Computed values

## InBr2Cl (C2, #5)
r2SCAN+rVV10 results
In–Cl nearest-neighbor distance: 2.55 Å
In–Br nearest-neighbor distance: 2.67 Å

## VAsO2Br (P21/m)
r2SCAN+U results
me* (DOS): 1.6 m_0
electron effective density of states (Nc) at room temperature: 5.2e+19 cm⁻³
CB1–CB2 separation within the CBM spin channel: 0.11 eV
mh*: 4.9 m_0
density-of-states mass md* for holes: 3.9 m_0
effective density of states for holes at room temperature: 1.9e+20 cm⁻³

## Be2Ge2AsP3 (Pc), (010) surface
the study of adsorption in HSE06+D4 (starting from r2SCAN's structures) results
energy of adsorption of CO from the D4-corrected HSE06 hybrid functional: -0.82 eV

## Se2S (P21, #4), free holes
r2SCAN with spin–orbit coupling results
600 K Seebeck coefficient when doped to 1e+18 carriers per cubic centimeter: 614 uV/K
600 K Seebeck coefficient when doped to 1e+19 carriers per cubic centimeter: 418 uV/K
600 K Seebeck coefficient when doped to 1e+20 carriers per cubic centimeter: 234 uV/K
600 K Seebeck coefficient when doped to 1e+21 carriers per cubic centimeter: 113 uV/K

## YPd9In2 (P4/mmm)
r²SCAN results
Y-4d N(EF) per eV per Y atom: 0.37
Pd-4d N(EF) per eV per Pd atom: 0.65
In-5s N(EF) per eV per In atom: 0.17
In-5p N(EF) per eV per In atom: 0.18

## AlZnY4, thin film exposing the (101) face, roughly 10 Å in thickness, outermost Y sites occupied by Sc
vdW-DF-cx results
workfunction: 3.28 eV

## In2Sr3As4 (C2/c, #15)
r2SCAN+rVV10 results
Sr a-axis RMS displacement at 298 K: 0.106 Å
square root of the b-axis mean-square displacement of Sr at 298 K: 0.104 Å
298 K rms displacement ⟨u_c²⟩^(1/2) of strontium atoms: 0.144 Å
In a-axis RMS displacement at 298 K: 0.102 Å
square root of the b-axis mean-square displacement of In at 298 K: 0.095 Å
298 K rms displacement ⟨u_c²⟩^(1/2) of indium atoms: 0.106 Å

## Sr2AgScO4 (P4/mmm)
LDA results
hydrogenic donor ionization energy ED: 44.8 meV
orbit radius of a donor electron in the hydrogenic model: 6.4 Å
static dielectric constant for point-charge screening: 27.3

## MgPdF6(01-12)/LuNbO4(010)
r2SCAN+rVV10 with HSE06 band edges results
valence band offset ΔEv (positive if lower in the substrate): -1.39 eV
conduction band offset ΔEc (positive if lower in the substrate): -2.35 eV

## AlLiB2O5 (C2/c, #15), temperature: 300 K
r²SCAN results
frequency at 50% cumulative lattice thermal conductivity for 100 nm grains: 63 cm^-1

## GaZnPtPd (F-43m, #216)
r²SCAN results
number of electrons in occupied 4d states per Pd atom: 9.4
centroid of the occupied Pd 4d PDOS (EF = 0): -3.52 eV
number of electrons in occupied 5d states per Pt atom: 9.2
centroid of the occupied Pt 5d PDOS (EF = 0): -3.79 eV
number of electrons in occupied 3d states per Zn atom: 10
centroid of the occupied Zn 3d PDOS (EF = 0): -7.77 eV

## InAl3Sb4 (Pmm2)
r²SCAN results
lowest Γ-point phonon frequency excluding acoustic modes (imaginary reported as negative): 48.59 cm^-1
mean clamped-ion dielectric constant: 11.11
long-wavelength refractive index n∞ averaged over polarisation directions: 3.333

## OsRuTiSi (F-43m, #216)
r²SCAN results
average Bader volume of Ti: 8.2 Å^3
average Bader volume of Ru: 15.8 Å^3
average Bader volume of Os: 18.6 Å^3
average Bader volume of Si: 10.9 Å^3

## AlLa7 (Fm-3m, #225)
r²SCAN results
unscreened free-carrier plasma energy ħω_p: 3.14 eV
lowest plasmon excitation energy: 10.12 eV
localized surface plasmon resonance quality factor −ε1/ε2 at 633 nm: 0.73
solar absorptance of an opaque sample: 24 %
luminous transmittance of a 10 nm thick film: 18 %
⟨ε2^inter⟩ (800–2500 nm): 76

## FeMgF6 (R-3, #148), (0001)-plane biaxial strain: +1.6%
PET-OMat-S (machine-learned potential) results
lowest Γ-point phonon frequency excluding acoustic modes (imaginary reported as negative): 96.03 cm^-1

## MoWTa14 (P4/mmm, #123)
r²SCAN results
⟨q_Bader⟩(Ta): 0.11 e
⟨q_Bader⟩(W): -0.90 e
⟨q_Bader⟩(Mo): -0.58 e